Calculated properties

Compound, Space group, Theory, Electronic contribution to the dielectric constant as entered in AMSET
ordered ZnSn0.5Si0.5As2, I-4, perturbation theory (r2SCAN), 12.1